{"formula": "Ta3AlC2", "sg": "P63/mmc", "case": "dilute As impurity", "xc": "GGA-PBEsol", "solution energy of As on the Al site [eV]": 0.40, "ΔH_sol(As on Al site) at saturation [eV]": 1.06, "volume change per As atom substituting for Al [Å3]": -1.6}